DFT results

We ran r2SCAN+U on Ni₂MgK₃F₉ (P4/mmm, No. 123) and found that its volume of the unit cell is 192.6 Å³ and its number of atoms in the cell is 15.

We ran r2SCAN+U on Ni2Mn3Ti3O12 (R3) and found that its volume of the unit cell (hexagonal axes, Z = 3) is 619.2 Å³.

When SnBrI (P3m1) is calculated with LDA, the volume of the unit cell (Z = 1) is 103.2 Å³ and the volume per atom is 34.41 Å³.

We ran PET-OMat-S+D3(BJ) (machine-learned potential) on BiRhBr6 (C2) and found that its volume of the unit cell (16 atoms) is 491.2 Å³.

When WCrF₆ (R3, No. 146) is calculated with r2SCAN+U, the volume of the unit cell (hexagonal axes, Z = 3) is 337.9 Å³.

We ran PET-OMat-S (machine-learned potential) on Cs₂Se₅ (P2₁2₁2₁, No. 19) and found that its volume of the unit cell is 1142 Å³ and its number of atoms in the cell is 28.

We ran r²SCAN on ZnLi₃ (Fm-3m, No. 225) and found that its volume of the unit cell is 262.2 Å³, its number of formula units Z is 4 and its volume per atom is 16.39 Å³.

We ran WC on zinc-blende BiIn and found that its volume of the unit cell is 308.2 Å³ and its number of atoms in the cell is 8.

We ran PET-OMat-S (machine-learned potential) on SnCd₂Pb₂Te₅ (R3m, No. 160) and found that its volume of the unit cell (hexagonal axes, Z = 3) is 966.8 Å³.

We ran rev-vdW-DF2 on α-PbO and found that its volume of the unit cell (Z = 2) is 81.94 Å³.

When MnPS₃ (C2/m, No. 12) is calculated with rev-vdW-DF2, the volume of the unit cell (Z = 4) is 371.8 Å³.

When W₂S₃Se (P3m1, No. 156) is calculated with PBE+D3(BJ), the volume of the unit cell (6 atoms) is 107.9 Å³.

When Th₂K₂S₅ (Cmce, No. 64) is calculated with r2SCAN+rVV10, the volume of the unit cell is 938.5 Å³ and the number of atoms in the cell is 36.

When Pu2TcAu (P4/mmm) is calculated with r²SCAN, the volume of the unit cell (4 atoms) is 85.88 Å³ and the volume per atom is 21.47 Å³.

When Sn₅BaTe₆ (C2/m, No. 12) is calculated with r2SCAN+rVV10, the volume of the unit cell is 811.2 Å³ and the number of atoms in the cell is 24.

When Cu₂Zn (Fd-3m, No. 227) is calculated with r²SCAN, the volume of the unit cell (24 atoms) is 308.0 Å³.